Calculated properties

Q: What does DFT-PBEsol give for MgTlO6I [P312]?
A: The unit-cell volume is 109.6 Å³ and the number of formula units Z is 1.

Task: estimate the DFT-r2SCAN result for VFe4Pd [F-43m] (remark: doubtful).
Answer: unit-cell volume (Z = 4) 310.2 Å³ and volume per atom 12.92 Å³

Q: What does DFT (LDA) give for Sr4SSe3 [P4/mmm]?
A: The unit-cell volume is 223.7 Å³ and the number of formula units Z is 1.

Task: estimate the DFT-HSE06 result for Rb2PdH6 [Fm-3m].
Answer: unit-cell volume 631.6 Å³ and number of formula units Z 4

Q: What does r2SCAN+rVV10 give for SrLiAs [P-6m2, #187]?
A: The unit-cell volume (Z = 1) is 71.58 Å³.

Task: estimate the MS-PBEl result for CdMgS2 [P4/mmm, #123].
Answer: unit-cell volume 77.89 Å³, number of atoms in the cell 4 and volume per atom 19.47 Å³

Q: What does DFT-HSE06 give for Ga2SbP [P-4m2]?
A: The unit-cell volume (4 atoms) is 97.63 Å³.

Q: What does DFT-PBEsol give for Sn5S2Se3 [C2/m, #12]?
A: The unit-cell volume (20 atoms) is 502.1 Å³.

Q: What does SevenNet-l3i5 (machine-learned potential) give for Zn3CdGeO6 [R3m, #160]?
A: The unit-cell volume (hexagonal axes, Z = 3) is 410.9 Å³.

Task: estimate the DFT-PBEsol result for SrBaH4 [P4/mmm, #123].
Answer: unit-cell volume 110.2 Å³, number of atoms in the cell 6 and volume per atom 18.36 Å³

Task: estimate the DFT-PBEsol result for CdCuZn2 [P4/mmm].
Answer: unit-cell volume (4 atoms) 58.74 Å³

Task: estimate the PET-OMat-S (machine-learned potential) result for AlB2-type tantalum diboride.
Answer: unit-cell volume (3 atoms) 27.65 Å³

Q: What does DFT-PBEsol give for barium metaantimonate [P-31m, #162]?
A: The unit-cell volume is 141.7 Å³ and the number of atoms in the cell is 9.

Q: What does DFT-PBEsol give for Rh4Nb2TaTi [Amm2, #38]?
A: The unit-cell volume is 243.1 Å³ and the number of formula units Z is 2.

Task: estimate the DFT-PBEsol result for KInSe2 [P-3m1].
Answer: unit-cell volume 107.3 Å³, number of atoms in the cell 4 and volume per atom 26.82 Å³

Task: estimate the DFT-r2SCAN result for AlGaAu [F-43m, #216].
Answer: unit-cell volume (Z = 4) 219.2 Å³

Q: What does DFT-r2SCAN give for CoNiPt2 [P-1]?
A: The unit-cell volume (8 atoms) is 105.9 Å³.

Task: estimate the r2SCAN+rVV10 result for VRh2RbSe6 [C2/m, #12].
Answer: unit-cell volume 530.4 Å³ and number of atoms in the cell 20

Q: What does DFT-r2SCAN give for AgSrSi [P-6m2, #187]?
A: The unit-cell volume (3 atoms) is 75.33 Å³ and the volume per atom is 25.11 Å³.

Q: What does DFT-r2SCAN give for ReNa3Rb2O6 [C2/m, #12]?
A: The unit-cell volume (24 atoms) is 351.6 Å³ and the volume per atom is 14.65 Å³.

Q: What does DFT-r2SCAN give for calcium neptunate [C2/m, #12]?
A: The unit-cell volume (12 atoms) is 152.8 Å³.

Q: What does Stillinger-Weber (force field) give for Zn2CdSeTe2 [I-4m2, #119]?
A: The unit-cell volume is 337.6 Å³ and the number of formula units Z is 2.

Task: estimate the DFT-HSE06 result for AlGa3P2Bi2 [C2, #5].
Answer: unit-cell volume 406.7 Å³, number of formula units Z 2 and volume per atom 25.42 Å³

Task: estimate the r2SCAN+D4 result for SbNS2Cl6 [Immm].
Answer: unit-cell volume (Z = 2) 514.6 Å³

Q: What does DFT-r2SCAN give for Rh2PtO4 [C2/m, #12]?
A: The unit-cell volume is 162.8 Å³ and the number of formula units Z is 2.

Task: estimate the DFT-r2SCAN result for gadolinium dihydride [Fm-3m, #225].
Answer: unit-cell volume 147.8 Å³ and number of formula units Z 4

Task: estimate the MACE-MPA-0 (machine-learned potential) result for PtNi3 [P2/m].
Answer: unit-cell volume 50.08 Å³ and number of formula units Z 1

Task: estimate the DFT-PBEsol result for FeHfP [Pnma, #62].
Answer: unit-cell volume (Z = 4) 158.8 Å³

Task: estimate the r2SCAN+rVV10 result for Ag5SbS4 [Cc].
Answer: unit-cell volume (40 atoms) 822.8 Å³

Q: What does DFT-PBE give for bcc elemental rubidium?
A: The unit-cell volume is 181.9 Å³, the number of atoms in the cell is 2 and the volume per atom is 90.97 Å³.

Q: What does DFT-r2SCAN give for Fe2Bi5O12 [C2/m, #12]?
A: The unit-cell volume (Z = 2) is 520.2 Å³ and the volume per atom is 13.69 Å³.

Task: estimate the vdW-DF-cx result for TiHf2N3 [I4/mmm, #139].
Answer: unit-cell volume 131.5 Å³ and number of atoms in the cell 12